First-principles data

At the r2SCAN meta-GGA level, YAgZnGa2 [I-4m2] shows an energy above the hull (EAH) of 30 meV per atom, an E_coh of 3.29 eV/atom, an electronic density of states at the Fermi level N(EF) of 0.33 per eV per atom, an unenhanced Sommerfeld coefficient γ of 3.85 mJ/(mol K²) and a density ρ of 7.11 g/cc.